Calculated properties

| Formula | Symmetry | Theory | Remark | Result |
|---|---|---|---|---|
| tetragonal InScN₂ | P4/mmm, No. 123 | r2SCAN meta-GGA | - | total spin moment 0.00 μB/formula unit |
| tetragonal CuPtTi₂ | I4/mmm, No. 139 | r2SCAN meta-GGA | - | net magnetisation 0.00 μB per formula unit |
| tetragonal Mg₂ScLa | P4/mmm, No. 123 | r2SCAN meta-GGA | - | magnetic moment 0.01 μB per formula unit |
| tetragonal Rh₆Mn₄InLi | I4/mmm, No. 139 | r2SCAN meta-GGA | another spin order may be lower | total spin moment per formula unit 16.48 μB |
| PdTl | Pm-3m | r2SCAN meta-GGA | - | total spin moment 0.00 μB per formula unit |
| monoclinic SnCuO₂ | C2/m, No. 12 | r²SCAN+D3(BJ) | - | magnetic moment 0.00 μB/formula unit |
| rhombohedral CrZr₄N₅ | R3̄m, No. 166 | r2SCAN meta-GGA | another spin order may be lower | total magnetization per formula unit 2.07 Bohr magnetons |
| hexagonal Pb₁₂CuNi₂Gd₃ | P6̄2m, No. 189 | PBE+U | another spin order may be lower | magnetic moment per formula unit 7.31 μB |
| Li2CuO2 | Immm | r²SCAN+U+rVV10 | - | magnetic moment 0.00 μB per formula unit |
| tetragonal Zn₃Pd₂Ti | P4mm, No. 99 | r2SCAN meta-GGA | other calculations of this phase find no net moment | magnetic moment 0.69 μB/formula unit |
| Ni4GeO6 | Pmma | r²SCAN+U | - | net magnetisation 0.00 μB per formula unit |
| orthorhombic FeBaKO₃ | Cmce, No. 64 | PBE+U | - | net moment per formula unit 0.00 μB |